{"compound": "ordered W₀.₅Mo₀.₅Si₂", "space_group": "#65", "method": "r2SCAN", "formation energy [eV per atom]": -0.4}